DFT results

1. BaCa4Rh [C2/c]: r²SCAN electronic DOS at the Fermi energy 0.69 per eV per atom